Computed values

[r2SCAN+rVV10] Na2CdTeS in P3m1 (remark: without LO-TO splitting): highest-frequency Γ mode without LO–TO splitting = 260 1/cm
[r2SCAN+rVV10] Bi3ScSe6 in P2_1/m (remark: without LO-TO splitting): highest-frequency Γ mode without LO–TO splitting = 218 1/cm
[HSE06] Cs2K2ZnAs2 in R-3m, on the lattice of Cs2K2ZnSb2 (remark: without LO-TO splitting): highest-frequency Γ mode without LO–TO splitting = 285 1/cm
[r2SCAN] thortveitite-type Sc2Si2O7, +1.5% (100) biaxial strain (remark: without LO-TO splitting): highest-frequency Γ mode without LO–TO splitting = 1157 1/cm
[r2SCAN] MgMoN2 in P63/mmc, +4.5% shear strain between [0001] and [11-20] (remark: without LO-TO splitting): highest-frequency Γ mode without LO–TO splitting = 802 1/cm
[HISS] D022 NbNi3, under uniaxial strain of +1% in the [110] direction (remark: without LO-TO splitting): highest-frequency Γ mode without LO–TO splitting = 267 1/cm
[PET-OMAD-S (machine-learned potential)] Ti2Sn3C5 in R3m (remark: without LO-TO splitting): highest-frequency Γ mode without LO–TO splitting = 707 1/cm
[r2SCAN+rVV10] Ba3As14 in P2_1/c (remark: without LO-TO splitting): highest-frequency Γ mode without LO–TO splitting = 264 1/cm
[PET-OMat-S (machine-learned potential)] ordered Mg0.5Hg0.5PbTe2 in P2/m (remark: without LO-TO splitting): highest-frequency Γ mode without LO–TO splitting = 165 1/cm
[PBEsol] BaMgAl in I4/mmm, under uniaxial strain of -2% in the [110] direction (remark: without LO-TO splitting): highest-frequency Γ mode without LO–TO splitting = 296 1/cm
[PET-OMat-S (machine-learned potential)] Ba2LuAsO6 in Fm-3m (remark: without LO-TO splitting): highest-frequency Γ mode without LO–TO splitting = 691 1/cm
[r2SCAN] SrGeWO6 in P312 (remark: without LO-TO splitting): highest-frequency Γ mode without LO–TO splitting = 809 1/cm
[r2SCAN+rVV10] Na2Cd3Br8 in C2/m (remark: without LO-TO splitting): highest-frequency Γ mode without LO–TO splitting = 182 1/cm
[r2SCAN+rVV10] Pb2(HF2)(PF6)F2 in P-1 (remark: without LO-TO splitting): highest-frequency Γ mode without LO–TO splitting = 1472 1/cm
[HSE06] ScCu2Ga in P4/mmm (remark: without LO-TO splitting): highest-frequency Γ mode without LO–TO splitting = 229 1/cm
[r2SCAN] LaCu2Si2 in I4/mmm (remark: without LO-TO splitting): highest-frequency Γ mode without LO–TO splitting = 369 1/cm